crystal, space group, case, method, remark, result
orthorhombic Ag₃PS₄, "Pmn2₁, no. 31", -, PBEsol, -, hole eff. mass (directional harmonic avg.) 0.777 m_e
trigonal Bi₂SiN₂O₂, "P-3m1, no. 164", using the Bi₂CN₂O₂ cell parameters, PBEsol, -, hole eff. mass (directional harmonic avg.) 0.948 m_e; median photon energy of the optical transitions 3.480 eV
monoclinic Ag₃InP₂O₈, "C2/m, no. 12", "+3% (001) biaxial strain, out-of-plane dimension fixed", PBEsol, doubtful, hole eff. mass (directional harmonic avg.) 4.800 m_e
TaIrGe, F-43m, -, r²SCAN, -, hole eff. mass (directional harmonic avg.) 0.642 m_e
beta-Al₂TiO₅, "Cmcm, no. 63", uniaxial strain ε = -1% along [001], vdW-DF2, -, hole eff. mass (directional harmonic avg.) 1.066 m_e
calcite-type NiCO₃, -, uniaxial strain ε = +1% along [1-100], PBEsol, not the ground state; doubtful, hole eff. mass (directional harmonic avg.) 1.896 m_e
LiNbOsSn, F-43m, -, PBEsol, -, hole eff. mass (directional harmonic avg.) 0.487 m_e; VRH shear modulus G 80.76 GPa; Hill Young's modulus E_H 211.0 GPa; elastic tensor component C11 253.7 GPa; elastic tensor component C12 145.2 GPa
InGaZnO4, R3m, +1.5% shear strain between [11-20] and [1-100], PBEsol, doubtful, hole eff. mass (directional harmonic avg.) 1.051 m_e
cubic Ba₂RhTaO₆, "Fm-3m, no. 225", -, PBEsol, doubtful, hole eff. mass (directional harmonic avg.) 2.003 m_e
orthorhombic TlPSSe₂, "Immm, no. 71", -, LDA, doubtful: it relaxed to a cell whose proportions differ from the given one's by over 8%, hole eff. mass (directional harmonic avg.) 0.533 m_e
monoclinic C₇H₄Br₂O, "P2₁/m, no. 11", +3% equibiaxial strain in (010), rVV10, -, hole eff. mass (directional harmonic avg.) 1.341 m_e; E_strained − E_unstrained 2.094 meV per atom; mean in-plane stress (negative in compression) 0.784 GPa
trigonal SrZnSbH, "P3m1, no. 156", -, PBEsol, -, hole eff. mass (directional harmonic avg.) 0.601 m_e; VRH shear modulus G 34.34 GPa; Hill Young's modulus E_H 83.34 GPa; elastic tensor component C11 119.2 GPa; elastic tensor component C12 34.44 GPa
monoclinic W₂SnS₅Te, "Cm, no. 8", -, r²SCAN+rVV10, -, hole eff. mass (directional harmonic avg.) 0.528 m_e
monoclinic Ag₂SiS₃, "P2₁/c, no. 14", +3% equibiaxial strain in (001), PBEsol, -, hole eff. mass (directional harmonic avg.) 2.859 m_e; E_strained − E_unstrained 6.519 meV per atom; mean in-plane stress (negative in compression) 1.726 GPa
rhombohedral Ba₂BN₂H, "R-3m, no. 166", -, r²SCAN, -, hole eff. mass (directional harmonic avg.) 1.351 m_e
Zn₂SiO₄-V, "Imma, no. 74", -, r²SCAN, -, hole eff. mass (directional harmonic avg.) 1.238 m_e
rhombohedral SrSnHf₂O₆, "R3, no. 146", -, LDA, -, hole eff. mass (directional harmonic avg.) 1.205 m_e
monoclinic SnGeSi₄N₈, "Pm, no. 6", uniaxial strain ε = +0.5% along [100], r²SCAN, doubtful, hole eff. mass (directional harmonic avg.) 1.373 m_e
K3NaNb4O12, Im-3m, -, r²SCAN+rVV10, doubtful, hole eff. mass (directional harmonic avg.) 1.481 m_e
pyrochlore In₂Si₂O₇, -, "+2% (001) biaxial strain, out-of-plane dimension fixed", GAM, doubtful, hole eff. mass (directional harmonic avg.) 1.779 m_e
monoclinic GaAl₃N₂P₂, "Pm, no. 6", -, PBEsol, -, hole eff. mass (directional harmonic avg.) 0.420 m_e; VRH shear modulus G 65.50 GPa; Hill Young's modulus E_H 167.7 GPa; Poisson's ratio (Voigt–Reuss–Hill average) 0.280; empirically predicted hardness H_V 9.890 GPa
tetragonal Cs₂K₂Mg₄Sb₃As, "I4mm, no. 107", -, MVS, -, hole eff. mass (directional harmonic avg.) 0.615 m_e
tetragonal In₂Al₅As₇, "I-4m2, no. 119", -, rMS-RPBEl, -, hole eff. mass (directional harmonic avg.) 0.234 m_e
cubic LiTaOsSn, "F-43m, no. 216", -, WC, -, hole eff. mass (directional harmonic avg.) 0.498 m_e
Ga3Al5PAs7, Pm, on the lattice of In3Al5PAs7, LDA, -, hole eff. mass (directional harmonic avg.) 0.118 m_e
monoclinic Mg₂Al₂MnS₆, "C2/m, no. 12", -, BEEF-vdW, doubtful, hole eff. mass (directional harmonic avg.) 1.512 m_e
triclinic LiCaBO₃, "P-1, no. 2", -, r²SCAN+D3(BJ)-ATM, doubtful, hole eff. mass (directional harmonic avg.) 3.587 m_e
hexagonal TiSiO₄, "P6₃mc, no. 186", -, HSE06, doubtful, hole eff. mass (directional harmonic avg.) 1.705 m_e
trigonal KIrSe₂, "P-3m1, no. 164", -, r²SCAN+D3(BJ)-ATM, -, hole eff. mass (directional harmonic avg.) 0.942 m_e
tetragonal AuCd₂AlS₄, "I-42m, no. 121", -, AM05, -, hole eff. mass (directional harmonic avg.) 0.490 m_e
Mg2HgO3, P42/mmc, -, LAK, doubtful, hole eff. mass (directional harmonic avg.) 1.094 m_e
tetragonal Li₂BaNb₂O₇, "I4/mmm, no. 139", -, r²SCAN, -, hole eff. mass (directional harmonic avg.) 1.559 m_e